We ran r2SCAN on NiAs-type ScTe and found that its cell volume is 103.2 Å³ and its number of atoms in the cell is 4.
We ran r2SCAN+rVV10 on Sn2Cs3I2Br5 [I4/mmm, No. 139] and found that its cell volume is 1008 Å³ and its number of atoms in the cell is 24.
When MoW2GeSi5 [Cm, No. 8] is calculated with optB88-vdW, the cell volume (Z = 2) is 254.9 Å³ and the volume per atom is 14.16 Å³.
We ran PET-OMAD-S (machine-learned potential) on ZrSrO2Se [P4mm, No. 99] and found that its cell volume is 94.93 Å³, its number of formula units Z is 1 and its volume per atom is 18.99 Å³.
When CdPbSn2Te4 [Cmmm, No. 65] is calculated with PET-OMAD-S (machine-learned potential), the cell volume is 486.6 Å³ and the number of atoms in the cell is 16.
We ran HSE06 on Pb2OPo [P4/nmm, No. 129] and found that its cell volume is 224.1 Å³, its number of atoms in the cell is 8 and its volume per atom is 28.02 Å³.
When SnF3 [P-1, No. 2] is calculated with r2SCAN+rVV10, the cell volume (16 atoms) is 233.1 Å³.
We ran LDA on ScTiW4 [F-43m] and found that its cell volume (24 atoms) is 408.6 Å³ and its volume per atom is 17.03 Å³.
When AlGdO3 perovskite [Pnma, No. 62] is calculated with PBE+U, the cell volume is 213.6 Å³, the number of atoms in the cell is 20 and the volume per atom is 10.68 Å³.
When BaCu2PAs [I4mm] is calculated with LDA, the cell volume is 185.7 Å³ and the number of formula units Z is 2.
We ran MACE-MPA-0 (machine-learned potential) on half-Heusler TiNiGe [F-43m] and found that its cell volume is 181.8 Å³, its number of atoms in the cell is 12 and its volume per atom is 15.15 Å³.
When Rb4MoS4 [P-43m] is calculated with PBEsol, the cell volume is 287.3 Å³ and the number of atoms in the cell is 9.
When Zn2VHf [P-4m2, No. 115] is calculated with r2SCAN, the cell volume (Z = 5) is 312.8 Å³.
When Sn3As2 [P-3m1, No. 164] is calculated with r2SCAN, the cell volume is 310.4 Å³, the number of formula units Z is 2 and the volume per atom is 31.04 Å³.
When Np [Im-3m, No. 229] is calculated with LDA+SOC, the cell volume is 33.76 Å³, the number of atoms in the cell is 2 and the volume per atom is 16.88 Å³.
When Sn4Pd2Sr [Pnma, No. 62] is calculated with r2SCAN, the cell volume is 649.9 Å³, the number of formula units Z is 4 and the volume per atom is 23.21 Å³.
When Ga6Co5 [Immm, No. 71] is calculated with PBEsol, the cell volume is 268.1 Å³, the number of formula units Z is 2 and the volume per atom is 12.19 Å³.
When Zn2BeCaS4 [P3m1, No. 156] is calculated with r2SCAN+D3(BJ), the cell volume (8 atoms) is 162.3 Å³ and the volume per atom is 20.29 Å³.
We ran PBEsol on RuCo4Mn [Amm2, No. 38] (remark: doubtful) and found that its cell volume (12 atoms) is 126.9 Å³.
When CuMn3La4Si4B12 [C222, No. 21] is calculated with r2SCAN, the cell volume is 649.0 Å³, the number of formula units Z is 2 and the volume per atom is 13.52 Å³.
We ran r2SCAN on AlPt3KO8 [R-3m, No. 166] and found that its cell volume (hexagonal axes) is 602.5 Å³, its number of atoms in the cell is 39 and its volume per atom is 15.45 Å³.
When tetragonal VLaO4 is calculated with r2SCAN, the cell volume (Z = 4) is 364.8 Å³.
When K2SrSe2O8 [R-3m, No. 166] is calculated with r2SCAN, the cell volume (hexagonal axes) is 589.3 Å³ and the number of formula units Z is 3.
When PaAcSr2N4 [P2/m, No. 10] is calculated with r2SCAN, the cell volume is 147.5 Å³ and the number of formula units Z is 1.